Calculated properties

Crystal & Symmetry & Method & Volume-specific absorption cross-section σ$_{abs}$/V of a small sphere in H₂O (400–700 nm) [μm²/μm³] & Volume-specific absorption cross-section σ$_{abs}$/V of a small sphere in H₂O (700–1350 nm) [μm²/μm³] \\
\hline
TiNb2Pt & P42/mmc & DFT-r2SCAN & 11 & 2.8 \\
CuPt$_{2}$Mg$_{8}$ & C2/m & DFT-r2SCAN & 21 & 2.8 \\
In$_{2}$PdSc & Cmcm & DFT-r2SCAN & 16 & 5.4 \\
GaCo$_{5}$Mg$_{2}$B$_{2}$ & P4/mbm & DFT-r2SCAN & 19 & 6.4 \\
PdFe$_{3}$Ti$_{4}$ & P4/mmm & DFT-r2SCAN & 13 & 4.8 \\
GaIn$_{2}$Y$_{2}$ & C2/m & DFT-r2SCAN & 15 & 6.3 \\
VMgB$_{4}$ & P6/mmm & DFT-r2SCAN & 16 & 6.7 \\
Zn$_{2}$Au$_{3}$Pd$_{3}$ & P$\bar{6}$2m & DFT-r2SCAN & 21 & 5.7 \\
RhTiSi & P$\bar{6}$2m & DFT-r2SCAN & 11 & 3.9 \\
Ag$_{2}$Ca$_{3}$ & Immm & DFT-r2SCAN & 56 & 4.8 \\
In$_{4}$Rh$_{3}$ & R$\bar{3}$m & DFT-r2SCAN & 24 & 6.1 \\
InAu$_{3}$Pd$_{2}$ & Fddd & DFT-r2SCAN & 26 & 4.6 \\
CuInTiTe3 & P21/m & r2SCAN+rVV10 & 13 & 3.4 \\
AlCu$_{4}$Sr$_{2}$Si & P$\bar{3}$m1 & DFT-r2SCAN & 32 & 5.6 \\
Mg2PdAu & P4/mmm & DFT-r2SCAN & 21 & 1.9 \\
LaAgGa3 & I-4m2 & DFT-r2SCAN & 12 & 4.9 \\
Ga$_{3}$Ir$_{2}$Sc$_{2}$Ge & Cm & DFT-r2SCAN & 16 & 5.5 \\
Au$_{3}$CuCa & I4mm & DFT-r2SCAN & 27 & 5.6 \\
Y$_{6}$GeSi$_{2}$Te$_{3}$ & C2/m & r2SCAN+rVV10 & 14 & 5.6 \\
Ni$_{4}$Cu$_{3}$AgO$_{12}$ & Im$\bar{3}$ & r2SCAN+U & 23 & 11 \\
Ag5Zn2Al5 & C2/m & DFT-r2SCAN & 8.0 & 2.0 \\
Ni$_{5}$SrGe$_{3}$ & Cmcm & DFT-r2SCAN & 23 & 5.0 \\
Sn$_{4}$Au$_{3}$NiLa$_{2}$ & P$\bar{4}$m2 & DFT-r2SCAN & 17 & 5.9 \\
RhSc$_{2}$ & Fd$\bar{3}$m & DFT-r2SCAN & 14 & 4.9 \\
ordered Mg$_{0.25}$Zn$_{0.75}$Zr & P4/mmm & DFT-r2SCAN & 13 & 4.6 \\
AgIr$_{2}$Y$_{5}$ & I4/mcm & DFT-r2SCAN & 20 & 4.7 \\
Ag5Ga & C2/m & DFT-r2SCAN & 22 & 1.8 \\
Sc4BiSb3 & I4/mmm & r2SCAN+rVV10 & 12 & 4.3 \\
Zn$_{8}$AuPt$_{3}$ & I4/mmm & DFT-r2SCAN & 18 & 2.8 \\
GaNiMn$_{6}$N$_{2}$ & Fm$\bar{3}$m & DFT-r2SCAN & 14 & 6.3 \\
ZrGaSb & Fdd2 & DFT-r2SCAN & 11 & 4.6 \\
Al$_{3}$AgSr & I4mm & DFT-r2SCAN & 14 & 6.8 \\